DFT results

Q: What does HSE06 give for α-PtNa2O3?
A: The Nv*K* for holes (HSE06) is 3.8, the HSE06 hole effective mass along the lightest direction is 1.84 m_e, the maximum effective mass of holes over all directions with the HSE06 hybrid functional is 21.46 m_e, the HSE06 minimum direct VB1–VB2 splitting near the VBM is 0.00 eV, the assured valence-band Fermi surface complexity factor Nv*K* from HSE06 is 1.6 and the assured hole DOS mass mdh calculated with the HSE06 hybrid functional is 3.73 m_e.